According to r2SCAN, orthorhombic LaYCo [Immm] has a unit cell volume of 326.2 Å³ and a number of atoms in the cell of 12.
According to r2SCAN, rhombohedral Li4MgGa2 [R-3m] has a unit cell volume (hexagonal axes, Z = 3) of 358.1 Å³ and a volume per atom of 17.05 Å³.
According to HSE06, monoclinic BaAuSbTe3 [P21/m] has a unit cell volume of 402.1 Å³ and a number of formula units Z of 2.
According to PET-MAD-S 1.6 (machine-learned potential), orthorhombic Ti2CSi [Pmmn] has a unit cell volume of 105.4 Å³ and a number of atoms in the cell of 8.